MoNb₃S₈ (space group R3m) by rVV10 => elastic constant C33 54.23 GPa, elastic constant C44 10.27 GPa, highest zone-centre vibration of the computed cell 373.6 cm⁻¹, Poisson's ratio (Hill average) 0.272
YHBrI (space group P-3m1) by optB88-vdW => elastic constant C33 41.78 GPa, elastic constant C44 10.14 GPa, Poisson's ratio (Hill average) 0.250